DFT results

When Y3Si5(0001)/Si(111) interface with C substituted for Si (1.3×10¹⁴ cm⁻²) is calculated with DFT (r2SCAN) (remark: another sort of site lies lower; an idealized interface; this method failed its lab check), the relative energy when substituting for Si in the bulk-like region of Si (main interface site = 0) is 0.06 eV, the energy change on moving the solute from the main interface site to a substitutional site in the 6th Si atomic layer is 0.05 eV, the energy difference ΔE (substitutional site in the 3rd Si atomic plane minus main interfacial site) is 0.00 eV, the energy at the substitutional site in the second Si atomic layer relative to the main interface site is 0.56 eV, the relative energy when substituting for Si in the first Si atomic layer (main interface site = 0) is 0.54 eV and the energy of an interstitial at the interface relative to the main interface site is -0.05 eV.
We ran DFT (r2SCAN) on CaYIrGe2 (C2/m) and found that its elastic constant C11 is 147 GPa, its elastic constant C12 is 53.9 GPa, its elastic constant C13 is 50.0 GPa, its elastic constant C22 is 168 GPa, its elastic constant C23 is 66.0 GPa and its elastic constant C33 is 147 GPa.
When Sc3Hg4Cd (R-3m) is calculated with DFT (r2SCAN), the R at λ = 450 nm is 51 %, the R at λ = 550 nm is 54 %, the R at λ = 633 nm is 56 % and the R at λ = 650 nm is 56 %.
When BaPt(CN)4·4H2O (C2/c) is calculated with hybrid DFT (HSE06), the calculated E_gap is 2.02 eV.
When Sc2Fe3Si (P63/mmc) is calculated with Meep, on r2SCAN, the wire grid polarizer contrast ratio at 365 nm is 28.2 dB and the pass-axis transmittance of the wire grid at 365 nm is 66 %.
We ran DFT (r2SCAN) on a Rh5Al6(100) slab (Immm) (outermost layer Rh5Al6, subsurface Rh5Al6) and found that its vertical relaxation of surface rhodium (negative towards the centre of the slab) is -0.09 Å.
We ran DFT (r2SCAN) on Zr3Ti2Bi3 (P63/mcm) and found that its Vzz(Zr) is -0.18 ×10²¹ V/m², its asymmetry parameter η of the Zr EFG tensor is 0.28, its unsigned quadrupole coupling constant (QCC) of Zr is 0.771 MHz, its highest Zr NQR frequency is 0.228 MHz, its Vzz(Ti) is -3.18 ×10²¹ V/m² and its asymmetry parameter η of the Ti EFG tensor is 0.00.
We ran hybrid DFT (HSE06) on kilchoanite (tricalcium disilicate) and found that its electronic contribution to the dielectric constant is 2.71, its refractive index n is 1.65, its optical anisotropy Δn is 0.004, its normal-incidence reflectance below the band gap is 0.060 and its electronic polarizability volume is 13.8 Å³ per formula unit. In the lab, it shows a refractive index of 1.65 (kilchoanite, at 589 nm, greatest principal value). In the lab, Ca3Si2O7 (rankinite, P21/c) shows a size of the birefringence of 0.009 (single crystal, at 589 nm).